Calculated properties

DFT-r2SCAN run on Ra3RhO6 in C2/m finished: mh* at 4° from [10−1] = 2.0 mₑ, hole effective mass at 25° from the c* axis = 2.5 mₑ, hole effective mass along the b axis = 4.3 mₑ
DFT-r2SCAN run on BiZnO2F in P4mm finished: hole effective mass in the ab plane = 0.79 mₑ
r2SCAN+rVV10 run on C8H24N7Ta in C2/m finished: hole eff. mass (a direction) = 8.0 mₑ, hole effective mass along the b axis = 16 mₑ, effective mass of holes along c* = 20 mₑ
DFT-r2SCAN run on Y2ScAlO6 in P2_1/c finished: hole effective mass at 11° from the c* axis = 0.92 mₑ, hole effective mass along the b axis = 3.4 mₑ, valence-band hole effective mass at an angle of 11° to a = 4.4 mₑ
DFT-r2SCAN run on BaTh2NpN5 in Immm finished: effective mass of holes in the c direction = 0.92 mₑ, hole eff. mass (a direction) = 3.1 mₑ, hole effective mass along the b axis = 6.1 mₑ
r2SCAN+rVV10 run on C13H12Br2N4OZn in P-1 finished: hole effective mass at 7 degrees from the crystallographic c direction = 2.5 mₑ, hole mass mh at 14° off the b-axis = 15 mₑ, effective hole mass along a direction tilted 10° from the normal to the b–c plane = 34 mₑ
r2SCAN+rVV10 run on ordered Ta0.5Nb0.5S2 in Pm finished: valence-band hole effective mass at an angle of 3° to a = 1.8 mₑ, hole effective mass along the b axis = 1.9 mₑ, hole effective mass at 3° from the c* axis = 5.4 mₑ
DFT-r2SCAN run on La3Si6N11 in P4bm finished: hole effective mass in the ab plane = 2.0 mₑ, effective mass of holes in the c direction = 1.2 mₑ
r2SCAN+rVV10 run on Cs2GeOS2 in C2/m finished: hole effective mass along the b axis = 1.2 mₑ, hole effective mass at 15° from the c* axis = 5.8 mₑ, valence-band hole effective mass at an angle of 15° to a = 7.8 mₑ
DFT-r2SCAN run on YbMgH4 in Cmc2_1 finished: hole eff. mass (a direction) = 7.2 mₑ, effective mass of holes in the c direction = 11 mₑ, hole effective mass along the b axis = 31 mₑ
r2SCAN+U run on FeRuO4 in I41md finished: hole effective mass in the ab plane = 1.4 mₑ, effective mass of holes in the c direction = 1.8 mₑ
r2SCAN+U run on V5Sb(PO4)6 in P1 finished: mh* at 12° from [011] = 16 mₑ, mh* at 14° from [01−1] = 48 mₑ